When iron dioxide (I-42d) is calculated with DFT (r2SCAN), the K0 is 21 GPa.

We ran r2SCAN+rVV10 on Ga4Ge3O12 (P-1) and found that its K0 is 150 GPa.

When Pb6ZnTe7 (I4/mmm) is calculated with MACE-MPA-0 (machine-learned potential), the K0 is 29 GPa.

When Ti2Cu3Al (P6_3/mmc) is calculated with DFT (r2SCAN), the K0 is 140 GPa.

When Sc2MgIr4Al (P4/mmm) is calculated with DFT (r2SCAN), the K0 is 188 GPa.

When cubic perovskite RbUO3 is calculated with DFT (r2SCAN), the K0 is 145 GPa.

We ran DFT (r2SCAN) on Sc8CuC4 (I4/m) and found that its K0 is 90 GPa.

When AlSH (P-6m2) is calculated with DFT-PBEsol, the K0 is 108 GPa.

We ran DFT (r2SCAN) on ScAlGe2 (I4/mmm) and found that its K0 is 81 GPa.

We ran r2SCAN+U on CoFe3Cr2(PO4)6 (R3) and found that its K0 is 157 GPa.

We ran PET-OMAD-S (machine-learned potential) on In2Al3GaP4As2 (C2) and found that its K0 is 71 GPa.

When Fe2Co3 (I4/mmm) is calculated with DFT (r2SCAN), the K0 is 202 GPa.

When HfTi2Ge (Cmcm) is calculated with DFT (r2SCAN), the K0 is 130 GPa.

We ran PET-OMAD-S (machine-learned potential) on In5P3As2 (Imm2) and found that its K0 is 60 GPa.

When Sr3Ag4Zn4 (Immm) is calculated with DFT (r2SCAN), the K0 is 47 GPa.

We ran r2SCAN+rVV10 on BaCa2MgSe4 (Cmcm) and found that its K0 is 46 GPa.

When elpasolite cesium sodium iron chloride is calculated with r2SCAN+U+rVV10, the K0 is 27 GPa.

When RuTaO4 (C2/m) is calculated with DFT (r2SCAN), the K0 is 226 GPa.

When YCuGa2Al (I-4m2) is calculated with DFT (r2SCAN), the K0 is 96 GPa.

When FeMo2O4 (I4_1/amd) is calculated with r2SCAN+U, the K0 is 147 GPa.

We ran DFT-PBEsol on LiIn3P2Se2 (P-4m2) and found that its K0 is 46 GPa.

We ran DFT-PBEsol on GaAlBSb3 (Cc) (P1 order with 71% unlike pairs) and found that its K0 is 65 GPa.

When Ti2MnCu (P4/mmm) is calculated with DFT (r2SCAN), the K0 is 166 GPa.

When Ba2SrCaS4 (P2/m) is calculated with r2SCAN+rVV10, the K0 is 52 GPa.